Computed values

Task: estimate the r2SCAN+U result for IrNi2O6Zn (R3).
Answer: electron mass (in the ab plane) 0.87 m_e and electron mass (along c) 3.8 m_e

Q: What does r2SCAN+U give for BCrLiO3 (P-1)?
A: The electron mass (at 18° from c) is 1.6 m_e, the electron mass (at 23° from [110]) is 3.9 m_e and the electron mass (at 7° from [1−10]) is 9.0 m_e.